Task: estimate the r2SCAN+rVV10 result for monoclinic TiSi2O6 (C2/c, No. 15).
Answer: density 3.20 g/cm3, energy above the lowest-energy combination of other phases 22 meV atom⁻¹ and E_coh per atom 6.66 eV atom⁻¹

Q: What does r2SCAN+U give for a random mixed crystal of VxPd1−xF3 (x = 0.5) (C2/c, No. 15)?
A: The cell volume per atom is 12.8 A^3/atom.

Q: What does DFT-HSE06 give for triclinic MgAl2B28 (P1, No. 1)?
A: The calculated bandgap energy is 1.38 eV.

Q: What does DFT-r2SCAN give for tetragonal Hf2Ru5GaB2 (P4/mbm, No. 127)?
A: The ρλ product along the least favorable axis is 21.3 ×10⁻¹⁶ Ω m².

Task: estimate the MACE-MPA-0 (machine-learned potential) result for CsZn4P2As (P4/mmm).
Answer: elastic stiffness constant C44 14.34 GPa, Poisson's ratio from the Hill-averaged bulk and shear moduli 0.280, polycrystalline P-wave velocity 3.288 km/s, polycrystalline shear wave velocity 1.818 km/s and Debye temperature derived from elastic moduli 212.2 K

Task: estimate the HISS result for Ta5V (Cmmm) (+2.25% biaxial strain in the (010) plane).
Answer: density of states within about 0.2 eV of the Fermi energy 0.932 states/eV per atom, strain energy per atom 14.20 meV atom⁻¹ and half-trace of the in-plane stress tensor (compression negative) 4.764 GPa

Task: estimate the r2SCAN + SOC result for rhombohedral KLi2SbI6 (R-3, No. 148).
Answer: spin-orbit-induced spin splitting in the valence band 0.00 meV, VB spin-splitting coefficient α 0.00 eV Å, CB split-off energy 0.38 eV, spin-orbit-induced spin splitting in the conduction band 0.00 meV and SOC-induced spin-splitting parameter α (conduction band) 0.00 eV Å

Task: estimate the DFT-r2SCAN result for trigonal NbWMn4 (P-3m1, No. 164).
Answer: EFG Vzz (Nb) 4.27 ×10²¹ V/m², η of the EFG at Nb 0.94, Nb quadrupolar coupling magnitude 33.0 MHz, highest ν_NQR(Nb) 5.09 MHz, EFG Vzz (W) 10.1 ×10²¹ V/m² and η of the EFG at W 0.59

Task: estimate the DFT-r2SCAN result for hexagonal ScTiC2 (P63/mmc, No. 194).
Answer: elastic modulus c11 391 GPa, elastic modulus c12 133 GPa, elastic modulus c13 85.3 GPa, elastic modulus c33 378 GPa and elastic modulus c44 150 GPa

Task: estimate the DFT-r2SCAN result for cubic GdIn3 (Pm-3m, No. 221).
Answer: EFG Vzz (Gd) -0.17 ×10²¹ V/m², η of the EFG at Gd 0.00, Gd quadrupolar coupling magnitude 5.18 MHz, highest ν_NQR(Gd) 2.59 MHz, EFG Vzz (In) 11.9 ×10²¹ V/m² and η of the EFG at In 0.03

Q: What does DFT-PBEsol give for tetragonal Cu3AsTe4 (I-42m, No. 121) (-2% [100] uniaxial strain) (remark: metallic, and in good metals electrons carry most of the heat; the lattice part leaves out scattering by electrons, so may be too high)?
A: The minimum optical phonon frequency ω_min at the Γ point (imaginary modes negative) is 52.91 cm-1, the average lattice thermal conductivity at room temperature is 5.792 W/m-K, the phonon thermal conductivity perpendicular to the c-axis at room temperature is 6.162 W/m-K, the phonon thermal conductivity along the c-axis at room temperature is 5.050 W/m-K and the isotropic average of the lattice thermal conductivity tensor at room temperature in the absence of isotopic disorder is 5.894 W/m-K.
In the lab, unstrained Cu3AsTe4 (phase not stated) shows a thermal conductivity of 5.9 W/(m K) (300 K).

Task: estimate the r2SCAN+rVV10 with HSE06 band edges result for V_Pt in rhombohedral platinum disulphide (PtS2) (R-3m, No. 166) (under the most favorable growth conditions for the defect).
Answer: formation energy (EF = Eg/2) 2.87 eV

Q: What does r2SCAN+rVV10 give for monoclinic LiSrYSe3 (C2/m, No. 12)?
A: The hole effective mass at 9° from [101] is 0.37 mₑ, the valence-band hole effective mass at an angle of 23° to c is 1.6 mₑ and the hole effective mass along [010] is 3.7 mₑ.

Task: estimate the DFT-r2SCAN result for trigonal Ca3Au4In2Ga2 (P-3m1, No. 164).
Answer: gallium 4s occupation number per atom 1.5, gallium 4s band centre (filled states only, Fermi level at zero) -6.19 eV, gallium 4p occupation number per atom 2.8 and gallium 4p band centre (filled states only, Fermi level at zero) -2.29 eV

Task: estimate the r2SCAN+rVV10 result for orthorhombic SbOF3 (Immm, No. 71).
Answer: EFG Vzz (Sb) 33.5 ×10²¹ V/m², η of the EFG at Sb 0.15, Sb quadrupolar coupling magnitude 440 MHz, highest ν_NQR(Sb) 131 MHz, EFG Vzz (O) 18.3 ×10²¹ V/m² and η of the EFG at O 0.20

Q: What does DFT-r2SCAN give for tetragonal SmAlGe (I41md, No. 109)?
A: The perceptual lightness L* is 77, the CIE 1976 a* coordinate is -1, the yellowness (b*) is 7 and the C*ab is 7.